DFT results

When Sc5ZrPt4 [P4/mmm] is calculated with r²SCAN, the interband ε2 (3 eV) is 4.8 and the interband ε2 (5 eV) is 17.